Calculated properties

Q: What does r²SCAN+rVV10 give for Na2SnGeBr6 (R3)?
A: The maximum electromechanical coupling coefficient k_t² is 39.9 %, the d33,max is 62.4 pC/N, the maximum longitudinal piezoelectric constant e33 is 0.98 C m⁻², the maximum effective transverse piezoelectric coefficient e31,f is 0.34 C m⁻², the largest g33 over all crystal orientations is 422.3 mV m/N and the maximum energy harvesting figure of merit e31,f²/ε is 0.9 GPa.